DFT results

We ran PBEsol+SOC on tetragonal Fe$_{7}$Co$_{3}$PdNi$_{3}$ (space group P4mm) (remark: another spin order may be lower) and found that its total magnetic moment is 25.46 μB per formula unit.
When tetragonal U$_{2}$SbN$_{2}$ (space group I4/mmm) is calculated with r2SCAN, the magnetic moment is 3.0 μB/formula unit.
When orthorhombic CrAlSe$_{3}$ (space group Cmc2$_{1}$) is calculated with PBEsol+SOC, the net moment per formula unit is 3.00 μB.
We ran r2SCAN+rVV10 on SrAgSn3 (space group I4mm) and found that its magnetic moment per formula unit is 0.00 μB.
When tetragonal Fe$_{6}$AlGe (space group P4/mmm) is calculated with WC, the net magnetic moment per f.u. is 13.32 Bohr magnetons.
When Ba3PbN (space group Pm-3m, no. 221) is calculated with r2SCAN+rVV10 (remark: the magnetic order is undecided), the total spin moment is 0.86 μB/formula unit.
When monoclinic Mn$_{2}$O$_{3}$(OH) (space group P2$_{1}$) is calculated with r2SCAN+U, the net magnetic moment is 7.0 μB/formula unit.
We ran r2SCAN on Lu4Ag4O9 (space group Pm) and found that its magnetic moment is 0.00 μB per formula unit.
We ran r2SCAN on WVS3Se (space group P3m1, no. 156) (remark: another spin order may be lower) and found that its total magnetic moment is 0.94 μB/formula unit.
We ran HSE06 on orthorhombic MgFeVO$_{4}$ (space group Imma) and found that its net magnetic moment per f.u. is 3.00 Bohr magnetons.
When Fe8N (space group I4/mmm) is calculated with HISS, the total magnetic moment is 22.42 μB per formula unit.
When Sc6Os7Ni16 (space group Fm-3m) is calculated with PBE, the magnetic moment per formula unit is 0.00 μB.
When tetragonal Ni$_{2}$Co$_{3}$Al$_{3}$ (space group P4mm) is calculated with PBE (remark: another spin order may be lower), the magnetic moment is 3.34 μB per formula unit.
When orthorhombic MnCr$_{2}$WO$_{8}$ (space group Cmmm) is calculated with PBEsol (remark: not the ground state), the magnetic moment per formula unit is 8.48 μB.
When triclinic KPb$_{12}$MoS$_{14}$ (space group P1) is calculated with r2SCAN+rVV10 (remark: the magnetic order is undecided), the total magnetic moment is 3.00 μB per formula unit.
When K3Bi2V3O12 (space group C2/c) is calculated with r2SCAN, the magnetic moment per formula unit is 0.00 μB.